Mg1 Pd1 Pt1 Ti1 (space group F-43m, No. 216) by EAM (force field) => unit cell volume (16 atoms) 273.9 Å³
Ni2 Pt1 Si4 Zr1 (space group Pm, No. 6) by SevenNet-l3i5 (machine-learned potential) (remark: doubtful: it relaxed to a cell whose proportions differ from the given one's by over 8%) => conventional cell volume (Z = 1) 115.5 Å³